First-principles data

crystal & space group & theory & remark & result \\
\hline
ScGaAl2N4 (scandium gallium aluminum nitride) & Pm & PET-MAD-S 1.6 (machine-learned potential) & - & cell volume 92.91 Å³; number of formula units Z 1; volume per atom 11.61 Å³ \\
CaFe2P2 & I4/mmm & r2SCAN meta-GGA & - & cell volume 160.4 Å³; number of atoms in the cell 10; volume per atom 16.04 Å³ \\
YCdScTe4 (yttrium cadmium scandium telluride) & Imma & r2SCAN+rVV10 & - & cell volume (28 atoms) 933.8 Å³ \\
LaFe2Pb & P63/mmc & DFT-LDA & - & cell volume (Z = 2) 163.8 Å³ \\
B4NP2As & Pmm2 & SevenNet-l3i5 (machine-learned potential) & doubtful: it relaxed to a cell whose proportions differ from the given one's by over 8% & cell volume 84.85 Å³; number of atoms in the cell 8; volume per atom 10.61 Å³ \\
AlSiS3 & P-1 & optB86b-vdW & - & cell volume 220.4 Å³; number of formula units Z 2 \\
Cd3O2S & Cc & HSE06 hybrid DFT & - & cell volume (24 atoms) 452.2 Å³; volume per atom 18.84 Å³ \\
tricobalt boride & P-3m1 & PET-OMat-S (machine-learned potential) & - & cell volume (4 atoms) 38.38 Å³ \\
intermetallic Ti2TaCo3 & Cm & PET-OMat-S (machine-learned potential) & - & cell volume 328.1 Å³; number of formula units Z 4 \\
Sn2Pb2SeTe3 & R3m & HSE06 hybrid DFT & - & cell volume (hexagonal axes) 771.3 Å³; number of formula units Z 3 \\
ZrTi3As2 (zirconium titanium arsenide) & I4mm & r2SCAN meta-GGA & - & cell volume 202.3 Å³; number of formula units Z 2 \\
intermetallic Mg2PtAg & Fm-3m & r2SCAN meta-GGA & - & cell volume (Z = 4) 265.2 Å³ \\
Zr2PdGe2 (zirconium palladium germanide) & P4/mbm & r2SCAN+D3(BJ)-ATM & - & cell volume (Z = 2) 177.1 Å³ \\
intermetallic RhPt8Pd2 & C2/m & SevenNet-l3i5 (machine-learned potential) & - & cell volume 341.6 Å³; number of formula units Z 2 \\
ordered Si0.5Ge2.5C & P3m1 & GFN1-xTB (tight binding) & - & cell volume (8 atoms) 153.4 Å³; volume per atom 19.18 Å³ \\
TiWSSe3 & C2/m & rev-vdW-DF2 & - & cell volume (24 atoms) 493.5 Å³ \\
LaGeTaO6 & P42nm & OFR2 & - & cell volume 226.0 Å³; number of atoms in the cell 18 \\
GeCSi6 & R3 & GFN1-xTB (tight binding) & - & cell volume (hexagonal axes) 422.9 Å³; number of atoms in the cell 24 \\
RaCd2Sb2 (radium cadmium antimonide) & P-3m1 & DFT (PBEsol) & - & cell volume 163.3 Å³; number of formula units Z 1 \\
CaSn4O9 (calcium tin oxide) & C2 & rigid-ion Morse (force field) & doubtful: it relaxed to a cell whose proportions differ from the given one's by over 8% & cell volume 448.2 Å³; number of formula units Z 2 \\
intermetallic TaMo2 & P4/mmm & BEEF-vdW & - & cell volume (Z = 2) 99.47 Å³ \\
SnCdS2 (tin cadmium sulfide) & P-6m2 & rev-vdW-DF2 & - & cell volume (8 atoms) 242.0 Å³ \\
Ta2NbSiC4 & P3m1 & HSE06 hybrid DFT & - & cell volume (Z = 1) 104.2 Å³ \\
AlTi4C2O & Amm2 & MACE-MPA-0 (machine-learned potential) & - & cell volume 190.9 Å³; number of atoms in the cell 16; volume per atom 11.93 Å³ \\
Nb4VC3 (niobium vanadium carbide) & P63/mmc & r2SCAN meta-GGA & - & cell volume 207.6 Å³; number of formula units Z 2 \\
YScZrO5 & P21/c & r2SCAN meta-GGA & - & cell volume 810.9 Å³; number of formula units Z 8 \\
L11 NiCu & - & MACE-MPA-0 (machine-learned potential) & - & cell volume (hexagonal axes, 6 atoms) 68.20 Å³ \\
intermetallic PdSn2 & I4/mcm & PET-OMAD-S (machine-learned potential) & - & cell volume 246.6 Å³; number of atoms in the cell 12 \\
Sc2GaAlO6 (scandium gallium aluminum oxide) & R3 & r2SCAN meta-GGA & - & cell volume (hexagonal axes) 305.8 Å³; number of formula units Z 3 \\
intermetallic Hf3Ni & Cmcm & DFT (PBEsol) & - & cell volume (Z = 4) 298.1 Å³ \\
intermetallic Sc6Ni2Zn & Immm & r2SCAN meta-GGA & - & cell volume (Z = 4) 703.1 Å³ \\
Al5P2AsBi2 & C2 & DFT-LDA & - & cell volume (Z = 2) 483.9 Å³ \\